First-principles data

compound  symmetry  system  theory  remark  result  measured
Y2Hf2O5Se2  I4/mmm, no. 139  nitrogen-on-selenium substitution (N_Se), at the chemical potential limit most favorable to the defect  r2SCAN with HSE06 band edges  further charges may be stable  formation energy with Fermi level in mid gap 2.47 eV  -
LiBa4Bi3O12  Im-3m  +2% uniaxial strain along [111], other dimensions held  B3PW91  -  theoretical band gap 2.28 eV  -
V2MoSn  P4/mmm, no. 123  -  r2SCAN meta-GGA  -  field gradient Vzz (V) -3.06 ×10²¹ V/m²; field gradient's asymmetry (V) 0.00; quadrupole coupling size (V) 3.85 MHz; highest NQR line (V) 0.825 MHz; field gradient Vzz (Mo) 10.5 ×10²¹ V/m²; field gradient's asymmetry (Mo) 0.00  -
InSe3  P1, no. 1  selenium monovacancy (V_Se), Wyck. 1a, frac. coords. 0.98 0.73 0.35, most defect-favoring growth limit  r2SCAN+rVV10 with HSE06 band edges  further charges may be stable  formation energy with Fermi level at valence band top (charge -4) 5.43 eV  -
La2Au3Zn2  Cmcm, no. 63  -  r2SCAN meta-GGA  -  permittivity at 633 nm (ε1) -6.7; permittivity at 633 nm (ε2) 14  -
In(SeO3)(OH)  P-1  -  r2SCAN meta-GGA  -  mean on site force constant (In) 267 N/m; mean on site force constant (H) 274 N/m; mean on site force constant (Se) 546 N/m; mean on site force constant (O) 274 N/m  -
LaCuSi  Immm, no. 71  -  r2SCAN meta-GGA  -  theoretical band gap 0.00 eV  -
K3FeIn2O6  C2/m, no. 12  -  r2SCAN+U  -  net moment 0.00 μB per atom  -
Mg6Ni2Sn  Immm, no. 71  -  r2SCAN meta-GGA  -  states at the Fermi level 0.41 per eV per atom  -
Cr5Mn  Cmmm, no. 65  -  r2SCAN meta-GGA  -  elastic constant (C11) 202 GPa; elastic constant (C12) -5.3 GPa; elastic constant (C13) 5.3 GPa; elastic constant (C22) 193 GPa; elastic constant (C23) 4.5 GPa; elastic constant (C33) 246 GPa  -
(10-10)-oriented CeCu2Zn3 surface  P6/mmm, no. 191  Cu-terminated, with 2 Zn beneath  r2SCAN meta-GGA  -  work function 4.04 eV  -
VMoPd  P4/nmm  -  r2SCAN-L  -  density of states within about 0.4 eV of the Fermi level 1.000 states/eV per atom  -
hexagonal La2O3  P-3m1, no. 164  silicon-on-lanthanum substitution (Si_La)  HSE06 hybrid DFT  -  metastable transition level above valence band (+1/0) 4.76 eV; metastable transition level below conduction band (+1/0) 0.55 eV; metastable transition level above valence band (0/-1) 4.54 eV; metastable transition level below conduction band (0/-1) 0.76 eV  -
ZnAl2SnAs4  I-4  -  HSE06+D3  -  theoretical least direct gap 1.70 eV; theoretical band gap with spin-orbit coupling 1.53 eV; density 4.82 g/cm³; energy above competing phases 3 meV/atom  -
ZnB2S4O16  P21/c  -  r2SCAN meta-GGA  -  highest polar longitudinal frequency 1414 cm-1  -
GeAs2STe3  R3m, no. 160  using the GeSb2STe3 cell parameters  rVV10  -  density of states within about 0.2 eV of the Fermi level 0.048 states/eV per atom  -
Cu2Te2Se  P-1  -  isotropic Eliashberg theory in r2SCAN  -  superconducting temperature by isotropic Eliashberg theory 0.1 K  -
cubic CaTa2O6  -  -  HSE06 hybrid DFT  -  theoretical least direct gap 3.99 eV; theoretical band gap with spin-orbit coupling 3.87 eV  CaTa2O6 (phase not stated): band gap 4.0 eV
SrAs  P-62m  -  r2SCAN and r2SCAN+rVV10  -  static permittivity 11.4  -
Cs4CdCl6  R-3c, no. 167  -  r2SCAN+rVV10  -  energy above hull 6 meV/atom; cohesive energy 3.24 eV/atom; density 3.69 g/cm³  -
wurtzite BeO  P63mc, no. 186  fluorine-on-oxygen substitution (F_O)  HSE06 hybrid DFT  some electrons of F_O(-3) may be the host's own  metastable transition level above valence band (-2/-3) 8.40 eV; metastable transition level below conduction band (-2/-3) 1.18 eV  -
Rh4SnAs3  Pm, no. 6  -  r2SCAN meta-GGA  -  elastic constant (C46) 1.7 GPa  -
LaRh2Cu3  P6/mmm, no. 191  -  r2SCAN meta-GGA  -  bulk modulus 135 GPa  -
LaSbS2Br2  P21/c, no. 14  fluorine-on-sulfur substitution (F_S), crystallographic site 4e, x/a = 0.16, y/b = 0.07, z/c = 0.81  HSE06 hybrid DFT  -  transition level above valence band (+1/0) 1.66 eV; transition level below conduction band (+1/0) 1.33 eV  -
Hf2TaSe3Te3  P3m1, no. 156  -  HSE06 hybrid DFT  -  theoretical band gap 0.00 eV  -
Sc2TiSnN  P4/mmm  -  r2SCAN meta-GGA  -  mean Bader charge (Sc) 1.47 e; mean Bader charge (Ti) 1.12 e; mean Bader charge (Sn) -2.02 e; mean Bader charge (N) -2.04 e  -
Li2PbO3  C2/c  -  GW (G0W0@r2SCAN)  -  theoretical band gap 2.57 eV  -
amorphous Sn69In22Ga9 oxide  -  -  r2SCAN+rVV10  a learned potential made the glass; this method failed its lab check; its conductivities tend to be low  Allen-Feldman thermal conductivity at 300 K 0.833 W/(m K); thermal diffusivity at 300 K 0.336 mm²/s  -
Sr2LaTaN4  Pmn21  at 300 K  r2SCAN meta-GGA  -  cubic forces at classical thermal displacements percent of harmonic 15; four phonon percent of heat carrying phonons scattering 4; tunnelling percent of conductivity 3  -
C14H14O4  P-1  -  HSE06 hybrid DFT  -  theoretical band gap 3.48 eV  -
OsBr2F2  Cmmm, no. 65  -  r2SCAN+rVV10 shifted to the HSE06 gap  -  theoretical onset above band gap 0.05 eV; onset of direct absorption at 10 per μm 2.89 eV; direct absorption at 589 nm 0.00 per μm; efficiency of an ideal solar cell 0.5 μm thick by direct absorption 11.8 %  -
brannerite-type ZnV2O6  C2/m, no. 12  -  r2SCAN meta-GGA  -  highest phonon frequency 987 cm-1; highest longitudinal phonon frequency at gamma 987 cm-1; mean phonon frequency 398 cm-1; Debye temperature of the mean phonon frequency 763 K; widest phonon gap 0 cm-1; zero point energy 74.0 meV/atom  -